First-principles data

Hf2CN4 (space group P-3m1, No. 164)
functional: r²SCAN
heat capacity per unit mass at 300 K: 0.284 J/(g K)

Ni2MgO4 (space group I4_1/a, No. 88)
functional: r2SCAN+U
heat capacity per unit mass at 300 K: 0.624 J/(g K)

Zn3BeTe4 (space group P-43m)
functional: r2SCAN+rVV10
heat capacity per unit mass at 300 K: 0.263 J/(g K)

GaLaCaO4 (space group Pnma, No. 62)
functional: r²SCAN
heat capacity per unit mass at 300 K: 0.456 J/(g K)

CuAu-ordered Ga2SbAs (space group P-4m2, No. 115)
functional: r2SCAN+rVV10
heat capacity per unit mass at 300 K: 0.281 J/(g K)

NiYSb (space group F-43m, No. 216)
functional: r²SCAN
heat capacity per unit mass at 300 K: 0.270 J/(g K)